Calculated properties

Formula	Space group	Case	Method	Result
CeOCl	P4/nmm	at 600 K	r2SCAN+U	median phonon MFP for thermal transport 4.8 nm; median v_g (heat carriers) 2.5 km s⁻¹; median lifetime of heat-carrying phonons 2.3 ps
Ni7FeO8	I4/mmm, #139	neutral missing Ni atom	r2SCAN+U	vacancy-induced change in total magnetic moment 0.00 Bohr magnetons
GaCr5Se8	C2/m, #12	-	r2SCAN shifted to the HSE06 gap	n at 589 nm along the indicatrix axis 13° from the crystallographic c axis 3.10; index of refraction for b-polarized light (589 nm) 3.54; refractive index at 589 nm in a direction 29° from the a axis 3.90
Fr2RuO2F4	C2/m, #12	-	r²SCAN	electron effective mass along [010] 2.4 mₑ; effective electron mass at 8° to the c direction 21 mₑ